First-principles data

PBEsol predicts that cubic TaNiSi (space group F-43m) has a unit cell volume of 176.6 Å³ and a number of atoms in the cell of 12.